Simulation summary

When tetragonal Ru₂CoAl₃ (P4/mmm, no. 123) is calculated with AM05, the ΔE_f is -0.6 eV atom⁻¹.
We ran SevenNet-l3i5 (machine-learned potential) on LiGeNO (R3m) and found that its ΔE_f is -1.1 eV atom⁻¹.